Calculated properties

* Li$_{2}$Mg$_{3}$Te$_{4}$ (P$\bar{4}$3m, #215): HSEsol cell volume 267.8 Å³, number of formula units Z 1
* Ba$_{2}$GaHP$_{4}$O$_{14}$ (P$\bar{1}$, #2): DFT-r2SCAN cell volume 278.1 Å³, number of atoms in the cell 22, volume per atom 12.64 Å³
* FeCo3S8 (R-3): DFT-PBEsol cell volume (hexagonal axes) 467.0 Å³, number of formula units Z 3
* Li$_{2}$MoF$_{4}$ (C2/m, #12): r2SCAN+U cell volume (28 atoms) 404.9 Å³